Computed values

crystal  space group  system  method  result
BeAu  Pm3̄m  -  WC  density of states within about 0.2 eV of the Fermi energy 0.233 states/eV per atom; average vF 13.19 10⁵ m/s
antiperovskite La₃InN  -  -  RPBE  density of states within about 0.2 eV of the Fermi energy 0.498 states/eV per atom
IrAl₃  P6₃/mmc  under biaxial strain of -1.5% in the (0001) plane  DFT (r2SCAN)  density of states within about 0.2 eV of the Fermi energy 0.202 states/eV per atom; strain energy per atom 9.954 meV atom⁻¹; avg. in-plane stress (+ = tension) -7.260 GPa
NiPt(112̄0)  R3̄m  6.7 Å slab  DFT (PBEsol)  density of states within about 0.2 eV of the Fermi energy 1.604 states/eV per atom; spin polarization P close to the Fermi level -54.52 %; highest spin magnetic moment among all atomic sites 0.848 Bohr magnetons
TaAl  P4/mmm  -  DFT (r2SCAN)  density of states within about 0.2 eV of the Fermi energy 0.365 states/eV per atom; average vF 6.551 10⁵ m/s; ħω_p (directional average) 5.631 eV; unscreened plasma energy in the basal plane 5.000 eV; intraband plasma energy for polarisation parallel to the c axis 6.718 eV; directionally averaged resistivity–mean free path product 12.09 10⁻¹⁶ Ω m²
Hf₅CB₄  R3̄m  -  DFT (PBE)  density of states within about 0.2 eV of the Fermi energy 0.476 states/eV per atom
MnFeGaBi(100)  Pmn2₁  6.2 Å slab  DFT (PBE)  density of states within about 0.2 eV of the Fermi energy 0.697 states/eV per atom; spin polarization P close to the Fermi level -33.90 %; highest spin magnetic moment among all atomic sites 3.211 Bohr magnetons
LiMgRhSn  F4̄3m  -  DFT-LDA  density of states within about 0.2 eV of the Fermi energy 0.402 states/eV per atom; average vF 7.886 10⁵ m/s; GH 49.08 GPa; polycrystalline Young's modulus (Hill) 127.5 GPa; second-order elastic constant C11 138.2 GPa; second-order elastic constant C12 89.15 GPa